{"compound": "CdMg₂O₃(010) slab", "space_group": "No. 9", "system": "10.1-Å-thick slab", "method": "r2SCAN+D3(BJ)-ATM", "surface formation energy [J/m²]": 1.40}